r2SCAN+rVV10 run on Br9CaCs3Sn2 (P-3m1) finished: effective mass of electrons = 0.49 mₑ